Crystal  Symmetry  Case  expt.  Functional  Result
ClInO  Pmmn, #59  p-type carriers  -  HSE06 + spin-orbit coupling  absolute Seebeck coefficient S(T = 900 K) at doping level N = 1e+18 cm⁻³ 820 μV K⁻¹; absolute Seebeck coefficient S(T = 900 K) at doping level N = 1e+19 cm⁻³ 622 μV K⁻¹; absolute Seebeck coefficient S(T = 900 K) at doping level N = 1e+20 cm⁻³ 424 μV K⁻¹; absolute Seebeck coefficient S(T = 900 K) at doping level N = 1e+21 cm⁻³ 225 μV K⁻¹
PbCuCoF6  C2/c  -  -  r2SCAN+U shifted to the HSE06 gap  direct absorption edge (α = 1 μm⁻¹) 3.39 eV; computed absorption onset relative to the band gap 0.00 eV; direct absorption edge (α = 10 μm⁻¹) 6.78 eV; α_dir(589 nm) 0.00 per μm; ideal solar cell efficiency η (thickness L = 0.5 μm, direct absorption) 1.3 %
NaBH4  Pnma  -  NaBH4 (Fm-3m): bulk modulus 15 GPa  r²SCAN  linear pressure coefficient of E_g -58.3 meV/GPa; computed hydrostatic deformation potential of the gap (dE_g/dlnV) 1.27 eV; computed logarithmic volume derivative of the minimum direct bandgap 1.27 eV; hydrostatic bulk modulus 21.8 GPa
ZrNBr/phosphorene van der Waals heterostructure  -  -  -  r2SCAN+rVV10 with HSE06 band edges  conduction band discontinuity ΔE_c (positive if higher in ZrNBr) -0.589 eV
Ge2IrYb2  C2/m, #12  -  -  r²SCAN  magnetic moment per atom 0.1 Bohr magnetons per atom
Al3Co2PdZr3 (10-10)  P-62m, #189  film thickness 18.0 Å  -  MACE-MPA-0 (machine-learned potential)  specific surface energy 1.9 J/m2
La2Pd2Sn  P4/mbm, #127  -  -  r²SCAN  magnitude of C_Q(Pd) 229 MHz; highest nuclear quadrupole resonance frequency of palladium 67.3 MHz; V_zz at the Sn nucleus 7.02 ×10²¹ V/m²; η_Q(Sn) 0.00
wolframite-type InNbO4  -  Nb_i  -  HSE06  zero-phonon line for hole capture in charge state +4 2.67 eV; relaxation energy for hole capture in charge state +4 1.27 eV; avg. phonon energy (h⁺ capture at q = +4) 65 meV; lower bound on the electron–phonon coupling strength (Huang–Rhys S) for hole capture at defect charge +4 19.6; classical nonradiative hole-trapping barrier (defect charge +4 before capture) 0.39 eV; peak emission energy E_em for hole capture at charge +4 (if radiative) 1.40 eV